Calculated properties

Rh1 Sb5 Ti10 [I422, no. 97] by DFT (r2SCAN) => N_3d(EF) of Ti in states/(eV·Ti atom) 0.97, N_4d(EF) of Rh in states/(eV·Rh atom) 0.63, N_5s(EF) of Sb in states/(eV·Sb atom) 0.007, N_5p(EF) of Sb in states/(eV·Sb atom) 0.055
Ni2 Sc1 Si4 Y1 [Amm2, no. 38] by DFT (r2SCAN) => interband part of Im ε(ω) at a photon energy of 0.5 eV 45, interband part of Im ε(ω) at a photon energy of 0.75 eV 23, interband part of Im ε(ω) at a photon energy of 1 eV 18, interband part of Im ε(ω) at a photon energy of 1.25 eV 17, interband part of Im ε(ω) at a photon energy of 1.5 eV 17, interband part of Im ε(ω) at a photon energy of 2 eV 18
Pt3 Rb2 S4 [Fmmm, no. 69], Pt self-interstitial (Pt_i) by r2SCAN+rVV10 with HSE06 band edges => double donor level (2+/+) above Ev 0.20 eV, double donor level (2+/+) below Ec 2.17 eV, donor level (+/0) above Ev 0.61 eV, donor level (+/0) below Ec 1.76 eV
Ba2 Cr2 F11 K1 [I4/mmm, no. 139] by r2SCAN+U => energy offset ΔE to the next same-spin valence band 0.00 eV
Ca2 Co1 N2 Ni1 [P42/mnm, no. 136] by DFT (r2SCAN) => shear modulus μ 56 GPa
Ba3Cu4Si4 [C2/m] by DFT (r2SCAN) => spectral position of the reflectivity minimum 440 nm, dip reflectivity R_dip 33 %
La3B2N5 [P21/c] by DFT (r2SCAN) => conduction-band density-of-states effective mass 1.2 m_e, effective density of states at the conduction band edge at 300 K 3.2e+19 cm⁻³, energy difference between the first and second conduction bands 0.12 eV, hole effective mass 3.0 m_e, density-of-states mass md* for holes 2.8 m_e, hole effective density of states (Nv) at 300 K 1.2e+20 cm⁻³
H1 Te1 Tl1 [P-1, no. 2], biaxial ε∥ = +0.8%, (100) plane by rVV10 => maximum first-shell H–neighbour separation r_max 0.753 Å
Co1 Fe1 Pd4 Si10 [C2/m, no. 12] by DFT-PBEsol => d_avg (Si site to first-shell neighbours) 2.584 Å
Ba2 S4 Th1 [Pbam, no. 55] by r2SCAN+rVV10 => hole effective mass along b 1.8 m_e, hole effective mass along [001] 2.5 m_e, hole effective mass along a 3.1 m_e
Hf1 Pt5 Sb1 [P4/mmm, no. 123] by DFT (r2SCAN) (remark: metallic, and in good metals electrons carry most of the heat) => Pugh's ratio B/G 3.49, longitudinal wave speed cL 3.96 km/s, speed of sound (transverse waves) 1.80 km/s, average elastic wave velocity vm 2.03 km/s, Debye temperature θD 233 K, lower limit of lattice thermal conductivity 0.62 W/mK
lutetium hafnate [C2/m, no. 12] by HSE06+BSE => power reflection coefficient at 589 nm 9.553 %, index of refraction n for 589 nm light 1.895
Bi6 O12 Te1 [R-3, no. 148], Te self-interstitial (Te_i), under the most favorable growth conditions for the defect by r2SCAN+rVV10 with HSE06 band edges (remark: further charges may be stable) => formation energy (charge +6, Fermi level at VBM) -5.35 eV, formation energy (charge +5, Fermi level at VBM) -3.30 eV, formation energy (charge +4, Fermi level at VBM) -2.56 eV, formation energy (charge +2, Fermi level at VBM) 0.76 eV
N1 Sb1 Sr3 [P63/mmc, no. 194], temp. 600 K by r2SCAN+rVV10 => grain-interior phonon thermal conductivity parallel to a at 100 nm grain size 0.66 W/mK, b-axis lattice thermal conductivity of a single 100 nm grain 0.66 W/mK, intragranular κ_lat along the c axis (grain size 100 nm) 2.5 W/mK
Ba2 Fe1 Mg1 O6 [Fm-3m, no. 225] by r2SCAN+U => net magnetic moment μ 0.40 μB/atom
cubic caesium cadmium chloride by r2SCAN+rVV10 => max. phonon frequency 301 cm^-1, zone-center wavenumber νLO of the highest longitudinal mode 280 cm^-1, first moment of the normalized phonon density of states 114 cm^-1, ΘD from the first moment of the phonon DOS 219 K, widest gap in the phonon density of states 8 cm^-1, ZPE 21.2 meV per atom